DFT results

YNi₂SiP in I4mm, no. 107 by DFT-PBEsol -> unit-cell volume (Z = 2) 140.3 Å³
Mg₂SnTe₃ in P3̄m1, no. 164 by MACE-MPA-0 (machine-learned potential) -> volume of the conventional unit cell (Z = 1) 173.4 Å³
ZnGeN₂ in P4̄m2, no. 115 by DFT-r2SCAN -> volume of the unit cell 45.08 Å³, number of formula units Z 1, volume per atom 11.27 Å³
CuPt-ordered Ga2AsSb in R3m by DFT-PBEsol -> volume of the unit cell (hexagonal axes) 307.4 Å³, number of formula units Z 3
Ba₄Pd₂Bi₅ in P2/m, no. 10 by r2SCAN+rVV10 -> cell volume 378.6 Å³, number of formula units Z 1
Na2SrV4 in Ima2 by DFT-PBE -> unit cell volume 1475 Å³, number of atoms in the cell 56, volume per atom 26.34 Å³
Sc₂SiO₂ in I4/mmm, no. 139 by MACE-MPA-0 (machine-learned potential) -> unit cell volume (10 atoms) 159.2 Å³
antifluorite Li₂Se by PW91 -> conventional cell volume (Z = 4) 217.7 Å³
NbAu2 in P6/mmm by DFT-PBEsol -> cell volume (3 atoms) 50.42 Å³, volume per atom 16.81 Å³
K3YF6 in P21/c by DFT-r2SCAN -> unit cell volume 369.6 Å³, number of formula units Z 2
rhombohedral BiFeO₃ by CHGNet 0.3.0 (machine-learned potential) -> unit cell volume (hexagonal axes) 385.0 Å³, number of atoms in the cell 30
Pb6Cd2S3Se5 in Pm by PET-OMAD-S (machine-learned potential) -> unit cell volume (16 atoms) 412.3 Å³